With PBEsol, we obtain for B5N2As3 (R3m) a frequency of the lowest Γ-point optical mode (negative values denote imaginary frequencies) of 93.64 cm⁻¹.

Calculations on RbAuH2I4 (I222) (constrained to the RbAgH2I4 lattice) with HISS yield a frequency of the lowest Γ-point optical mode (negative values denote imaginary frequencies) of -465.6 cm⁻¹.

Calculations on L12 TiAl3 (Pm-3m) ([110]–[001] shear strain: +4.5%) with PET-MAD-S 1.6 (machine-learned potential) yield a frequency of the lowest Γ-point optical mode (negative values denote imaginary frequencies) of 263.5 cm⁻¹.

With PET-OMAD-S (machine-learned potential), we obtain for NiAs-type SnCu (P63/mmc) (+1.5% shear strain between [0001] and [11-20]) a frequency of the lowest Γ-point optical mode (negative values denote imaginary frequencies) of 113.6 cm⁻¹.

With HISS, we obtain for NiSn (P6_3/mmc) a frequency of the lowest Γ-point optical mode (negative values denote imaginary frequencies) of 136.6 cm⁻¹.

With PET-MAD-S 1.6+D3(BJ) (machine-learned potential), we obtain for Cd4ZnSTe4 (R3m) a frequency of the lowest Γ-point optical mode (negative values denote imaginary frequencies) of 21.20 cm⁻¹.

Calculations on CoAsS (Pmn2_1) ([010]–[001] shear strain: +1.2%) with PBEsol yield a frequency of the lowest Γ-point optical mode (negative values denote imaginary frequencies) of 156.2 cm⁻¹.

With rev-vdW-DF2, we obtain for AlB2-type YSi2 ([0001]–[1-100] shear strain: +3.6%) a frequency of the lowest Γ-point optical mode (negative values denote imaginary frequencies) of 125.3 cm⁻¹.

With rVV10, we obtain for TiZr2S2Se4 (C2/m) (+2.25% biaxial strain in the (010) plane, other dimensions held) a frequency of the lowest Γ-point optical mode (negative values denote imaginary frequencies) of -103.3 cm⁻¹.

With r2SCAN, we obtain for KCuTe (P6_3/mmc) a frequency of the lowest Γ-point optical mode (negative values denote imaginary frequencies) of 50.31 cm⁻¹, a κl,avg (300 K) of 3.002 W m⁻¹ K⁻¹, a lattice contribution to the thermal conductivity normal to the c axis at 300 K of 3.960 W m⁻¹ K⁻¹, a c-axis component of the lattice thermal conductivity tensor at 300 K of 1.086 W m⁻¹ K⁻¹ and a mean phonon thermal conductivity κph at 300 K, excluding phonon-isotope scattering of 3.048 W m⁻¹ K⁻¹.

Calculations on Pb3Se2Te (P21/m) with r2SCAN yield a frequency of the lowest Γ-point optical mode (negative values denote imaginary frequencies) of 18.05 cm⁻¹.

With r2SCAN+D3(BJ)-ATM, we obtain for SrAgSCl (P4/nmm) (+1.2% axial strain in the [001] direction) a frequency of the lowest Γ-point optical mode (negative values denote imaginary frequencies) of 43.42 cm⁻¹, a direction-averaged optical dielectric constant of 5.090 and a directionally averaged long-wavelength refractive index of 2.256.

With HSE06, we obtain for fergusonite LuNbO4 (C2/c) a frequency of the lowest Γ-point optical mode (negative values denote imaginary frequencies) of 111.4 cm⁻¹.

Calculations on Zn2GeVP4 (I-4) with SevenNet-0 (machine-learned potential) yield a frequency of the lowest Γ-point optical mode (negative values denote imaginary frequencies) of 72.15 cm⁻¹.

Calculations on MgZrZn (P4/nmm) with r2SCAN yield a frequency of the lowest Γ-point optical mode (negative values denote imaginary frequencies) of 77.25 cm⁻¹.

With r2SCAN, we obtain for CdHg3TeSe3 (Cm) a frequency of the lowest Γ-point optical mode (negative values denote imaginary frequencies) of 17.30 cm⁻¹.